DFT results

| formula | space group | functional | unit-cell volume (Z = 2) [Å³] | volume per atom [Å³] |
|---|---|---|---|---|
| TiSiO$_4$ (titanium orthosilicate) | P$\bar{3}$m1, #164 | PBE | 246.9 | 20.58 |